Computed values

When Sc₂Fe₃Si₃ (space group P4/nmm) is calculated with DFT-r2SCAN, the cell volume V is 238.1 Å³ and the number of atoms in the cell is 16.